Within r2SCAN, Ag$_3$La$_2$ in I4/mmm, No. 139 is found to have an interband ε2 (3 eV) of 8.3 and an interband ε2 (5 eV) of 5.5.
Within r2SCAN, Al$_6$AuSi$_4$Sr$_2$ in R$\bar{3}$m, No. 166 is found to have an interband ε2 (3 eV) of 23 and an interband ε2 (5 eV) of 8.6.
Hf$_2$Rh$_2$Zr$_3$ in C2/m, No. 12 was studied in r2SCAN, where its interband ε2 (3 eV) equals 12 and its interband ε2 (5 eV) equals 11.
Within r2SCAN, C$_3$Ti$_5$Zr in C2/m, No. 12 is found to have an interband ε2 (0.5 eV) of 29, an interband ε2 (0.75 eV) of 24, an interband ε2 (1 eV) of 24, an interband ε2 (1.25 eV) of 20, an interband ε2 (1.5 eV) of 15 and an interband ε2 (2 eV) of 14.
GeMoTi$_2$ in P4/mmm, No. 123 was studied in r2SCAN, where its interband ε2 (0.5 eV) equals 35, its interband ε2 (0.75 eV) equals 32, its interband ε2 (1 eV) equals 32, its interband ε2 (1.25 eV) equals 29, its interband ε2 (1.5 eV) equals 31 and its interband ε2 (2 eV) equals 31.
Within r2SCAN, Al$_6$HfMo in P4/mmm, No. 123 is found to have an interband ε2 (3 eV) of 26 and an interband ε2 (5 eV) of 15.
HfCuGeAs in P4/nmm was studied in r2SCAN, where its interband ε2 (0.5 eV) equals 43, its interband ε2 (0.75 eV) equals 38, its interband ε2 (1 eV) equals 28, its interband ε2 (1.25 eV) equals 23, its interband ε2 (1.5 eV) equals 21 and its interband ε2 (2 eV) equals 17.
Within r2SCAN, IrSi$_2$Zr$_2$ in C2/m, No. 12 is found to have an interband ε2 (0.5 eV) of 47, an interband ε2 (0.75 eV) of 27, an interband ε2 (1 eV) of 23, an interband ε2 (1.25 eV) of 22, an interband ε2 (1.5 eV) of 21 and an interband ε2 (2 eV) of 21.
Within r2SCAN, AlCu$_2$Se$_4$Zn in I$\bar{4}$2m, No. 121 is found to have an interband ε2 (3 eV) of 0.49 and an interband ε2 (5 eV) of 11.
Within r2SCAN, L12 ZrPt3 in Pm-3m is found to have an interband ε2 (0.5 eV) of 0.09, an interband ε2 (0.75 eV) of 3.3, an interband ε2 (1 eV) of 9.2, an interband ε2 (1.25 eV) of 18, an interband ε2 (1.5 eV) of 29 and an interband ε2 (2 eV) of 34.
Within r2SCAN, AlC$_2$SnTi$_4$ in P$\bar{6}$m2, No. 187 is found to have an interband ε2 (3 eV) of 16 and an interband ε2 (5 eV) of 11.
AsRh$_4$Sn$_3$ in Pm, No. 6 was studied in r2SCAN, where its interband ε2 (3 eV) equals 14 and its interband ε2 (5 eV) equals 11.
SrAu3Ga5 in Cmcm was studied in r2SCAN, where its interband ε2 (3 eV) equals 12 and its interband ε2 (5 eV) equals 4.1.
Within r2SCAN, CuP$_3$Pd$_4$Sr$_2$ in P$\bar{4}$m2, No. 115 is found to have an interband ε2 (3 eV) of 7.0 and an interband ε2 (5 eV) of 5.8.
Within r2SCAN, CdHg$_2$ in I4/mmm, No. 139 is found to have an interband ε2 (0.5 eV) of 29, an interband ε2 (0.75 eV) of 40, an interband ε2 (1 eV) of 56, an interband ε2 (1.25 eV) of 37, an interband ε2 (1.5 eV) of 20 and an interband ε2 (2 eV) of 13.
Ag$_6$InZn in R$\bar{3}$, No. 148 was studied in r2SCAN, where its interband ε2 (0.5 eV) equals 58, its interband ε2 (0.75 eV) equals 26, its interband ε2 (1 eV) equals 15, its interband ε2 (1.25 eV) equals 18, its interband ε2 (1.5 eV) equals 21 and its interband ε2 (2 eV) equals 12.
CaPdBi in Pnma was studied in r2SCAN, where its interband ε2 (0.5 eV) equals 27, its interband ε2 (0.75 eV) equals 20, its interband ε2 (1 eV) equals 20, its interband ε2 (1.25 eV) equals 13, its interband ε2 (1.5 eV) equals 7.8 and its interband ε2 (2 eV) equals 9.3.
Within r2SCAN, La2Pd6B in R-3m is found to have an interband ε2 (3 eV) of 14 and an interband ε2 (5 eV) of 10.
shandite-type Pb$_2$Pd$_3$Se$_2$ was studied in r2SCAN, where its interband ε2 (3 eV) equals 16 and its interband ε2 (5 eV) equals 7.4.
ZnZr2Se4 in Fd-3m was studied in r2SCAN, where its interband ε2 (0.5 eV) equals 25, its interband ε2 (0.75 eV) equals 12, its interband ε2 (1 eV) equals 5.8, its interband ε2 (1.25 eV) equals 2.1, its interband ε2 (1.5 eV) equals 1.1 and its interband ε2 (2 eV) equals 0.45.
SrPdPtGe2 in I-4m2 was studied in r2SCAN, where its interband ε2 (3 eV) equals 8.9 and its interband ε2 (5 eV) equals 6.2.
O$_5$Pu$_2$Se$_2$Ti$_2$ in I4/mmm, No. 139 was studied in r2SCAN, where its interband ε2 (3 eV) equals 3.5 and its interband ε2 (5 eV) equals 6.5.
CoSi$_2$Zr$_6$ in P$\bar{6}$2m, No. 189 was studied in r2SCAN, where its interband ε2 (3 eV) equals 13 and its interband ε2 (5 eV) equals 11.
Cu$_3$Fe$_2$MgO$_8$ in R$\bar{3}$m, No. 166 was studied in r2SCAN+U, where its interband ε2 (0.5 eV) equals 9.1, its interband ε2 (0.75 eV) equals 2.4, its interband ε2 (1 eV) equals 2.8, its interband ε2 (1.25 eV) equals 2.4, its interband ε2 (1.5 eV) equals 7.4 and its interband ε2 (2 eV) equals 2.8.
BaNiZn11 in C2/m was studied in r2SCAN, where its interband ε2 (3 eV) equals 12 and its interband ε2 (5 eV) equals 4.4.
AlGeTa in F222, No. 22 was studied in r2SCAN, where its interband ε2 (0.5 eV) equals 20, its interband ε2 (0.75 eV) equals 22, its interband ε2 (1 eV) equals 19, its interband ε2 (1.25 eV) equals 17, its interband ε2 (1.5 eV) equals 19 and its interband ε2 (2 eV) equals 22.
Within r2SCAN, BaPd5Si3 in Cmcm is found to have an interband ε2 (0.5 eV) of 57, an interband ε2 (0.75 eV) of 50, an interband ε2 (1 eV) of 35, an interband ε2 (1.25 eV) of 28, an interband ε2 (1.5 eV) of 24 and an interband ε2 (2 eV) of 15.
LaOY$_2$Zr in P4/mmm, No. 123 was studied in r2SCAN, where its interband ε2 (3 eV) equals 9.6 and its interband ε2 (5 eV) equals 4.0.
SnY$_2$Zn$_2$ in Cmmm, No. 65 was studied in r2SCAN, where its interband ε2 (3 eV) equals 15 and its interband ε2 (5 eV) equals 7.2.
Hf$_3$Rh$_2$Zr in P4/mmm, No. 123 was studied in r2SCAN, where its interband ε2 (3 eV) equals 11 and its interband ε2 (5 eV) equals 13.
N$_4$NiTi$_6$ in Cmcm, No. 63 was studied in r2SCAN, where its interband ε2 (3 eV) equals 11 and its interband ε2 (5 eV) equals 8.3.
Within r2SCAN, La2IrPt4Ga3 in P-4m2 is found to have an interband ε2 (3 eV) of 10 and an interband ε2 (5 eV) of 9.3.